Calculated properties

At the r²SCAN level, tetragonal Sn3AgPt4Ca2 (P-4m2, tetragonal) shows an E above hull of 78 meV atom⁻¹, a cohesive energy per atom of 4.66 eV/atom, a density of states at the Fermi level of 0.52 per eV per atom, a bare Sommerfeld coefficient of 12.3 mJ/(mol K²), a D_calc of 10.23 g/cm3 and a formation energy with SOC of -0.677 eV/atom.
At the r²SCAN level, monoclinic Ga2ZnMn2 (C2/m, monoclinic) shows an E above hull of 145 meV atom⁻¹, a cohesive energy per atom of 2.77 eV/atom, a density of states at the Fermi level of 0.44 per eV per atom, a bare Sommerfeld coefficient of 5.15 mJ/(mol K²) and a D_calc of 6.70 g/cm3.
According to r²SCAN, skutterudite NiAs3 has an E above hull of 18 meV atom⁻¹, a cohesive energy per atom of 3.51 eV/atom, a density of states at the Fermi level of 0.59 per eV per atom, a bare Sommerfeld coefficient of 5.60 mJ/(mol K²) and a D_calc of 6.50 g/cm3. Measurements on it find a density of 6.43 g/cm³ (skutterudite).
At the r²SCAN level, triclinic BaBi6O20P4 (P-1, triclinic) shows an entropy of lattice vibrations at 50 K of 90 J/(mol K), an entropy of lattice vibrations at 100 K of 239 J/(mol K), an entropy of lattice vibrations at 200 K of 499 J/(mol K), an entropy of lattice vibrations at 298 K of 704 J/(mol K), an entropy of lattice vibrations at 600 K of 1147 J/(mol K) and an entropy of lattice vibrations at 1000 K of 1513 J/(mol K).
At the r²SCAN level, Pd6In2B (P4/mmm) shows an E above hull of 61 meV atom⁻¹, a cohesive energy per atom of 4.42 eV/atom, a density of states at the Fermi level of 0.38 per eV per atom, a bare Sommerfeld coefficient of 8.01 mJ/(mol K²) and a D_calc of 10.61 g/cm3.
According to r²SCAN, tetragonal CuNiSrSi2 (I-4m2, tetragonal) has an E above hull of 57 meV atom⁻¹, a cohesive energy per atom of 4.38 eV/atom, a density of states at the Fermi level of 0.52 per eV per atom, a bare Sommerfeld coefficient of 6.15 mJ/(mol K²) and a D_calc of 5.26 g/cm3.
According to r²SCAN, hexagonal Zn2RhMg3Y3 (P-62m, hexagonal) has an E above hull of 43 meV atom⁻¹, a cohesive energy per atom of 3.26 eV/atom, a density of states at the Fermi level of 1.14 per eV per atom, a bare Sommerfeld coefficient of 24.12 mJ/(mol K²) and a D_calc of 4.76 g/cm3.
At the PBEsol level, tetragonal In2SbBi (P-4m2, tetragonal) shows a wavenumber of the lowest-lying optical phonon at the Brillouin zone centre (negative if imaginary) of 26.69 cm^-1, an average linear thermal expansion coefficient at 300 K of 4.424 ×10⁻⁶ K⁻¹, a Gruneisen gamma at 300 K of 0.465, a molar heat capacity at constant pressure and 300 K of 97.44 J/(mol K) and an entropy S at T = 298.15 K of 191.24 J/(mol K).
According to r²SCAN, monoclinic In2Au5Pd5 (C2/m, monoclinic) has an E above hull of 31 meV atom⁻¹, a cohesive energy per atom of 3.85 eV/atom, a density of states at the Fermi level of 0.33 per eV per atom, a bare Sommerfeld coefficient of 9.4 mJ/(mol K²), a D_calc of 14.47 g/cm3 and a formation energy with SOC of -0.321 eV/atom.
According to PET-OMAD-S (machine-learned potential), chalcopyrite InCuS2 (I-42d, tetragonal) has an average linear thermal expansion coefficient at 300 K of 5.315 ×10⁻⁶ K⁻¹, a Gruneisen gamma at 300 K of 0.630, a molar heat capacity at constant pressure and 300 K of 92.00 J/(mol K) and an entropy S at T = 298.15 K of 136.56 J/(mol K).
At the r²SCAN level, orthorhombic Au7Rb3 (Cmmm, orthorhombic) shows an E above hull of 0.0 meV atom⁻¹, a cohesive energy per atom of 2.93 eV/atom, a density of states at the Fermi level of 0.21 per eV per atom, a bare Sommerfeld coefficient of 5.0 mJ/(mol K²), a D_calc of 9.86 g/cm3 and a formation energy with SOC of -0.303 eV/atom.
At the r²SCAN level, tetragonal Au3Pd4Sc (I4/mmm, tetragonal) shows an E above hull of 9 meV atom⁻¹, a cohesive energy per atom of 4.35 eV/atom, a density of states at the Fermi level of 0.26 per eV per atom, a bare Sommerfeld coefficient of 4.96 mJ/(mol K²), a D_calc of 13.54 g/cm3 and a formation energy with SOC of -0.514 eV/atom.
According to r²SCAN, tetragonal Cu6Ca2Ge5 (I4/mmm, tetragonal) has an E above hull of 32 meV atom⁻¹, a cohesive energy per atom of 3.90 eV/atom, a density of states at the Fermi level of 0.32 per eV per atom, a bare Sommerfeld coefficient of 10.0 mJ/(mol K²) and a D_calc of 6.33 g/cm3.
According to PBEsol+DMFT, monoclinic Co2RuFeY4 (Pm, monoclinic) (+1.5% biaxial strain parallel to (010), zero out-of-plane strain) has a Sommerfeld parameter γ of 53.536 mJ/(mol K²).
According to r²SCAN, Ti2MnCo3 (Cmmm) has an E above hull of 6 meV atom⁻¹, a cohesive energy per atom of 4.86 eV/atom, a density of states at the Fermi level of 0.31 per eV per atom, a bare Sommerfeld coefficient of 4.32 mJ/(mol K²) and a D_calc of 7.08 g/cm3.
At the PBEsol+DMFT level, CoNi3Cu2 (P3m1) shows a Sommerfeld parameter γ of 54.018 mJ/(mol K²).